Calculated properties

| Formula | Symmetry | Functional | Result |
|---|---|---|---|
| CrCoTe6 | R-3 | DFT (r2SCAN) | n(Co 3d) per atom summed over filled states 8.0; occupied Co 3d band center relative to the Fermi level -1.96 eV; n(Cr 3d) per atom summed over filled states 4.9; occupied Cr 3d band center relative to the Fermi level -2.23 eV; n(Te 5s) per atom summed over filled states 1.9; occupied Te 5s band center relative to the Fermi level -11.51 eV |
| C9H11ClN4 | P-1 | hybrid DFT (HSE06) | calculated smallest direct gap 4.00 eV; bandgap calculated with spin–orbit coupling (SOC) 3.99 eV |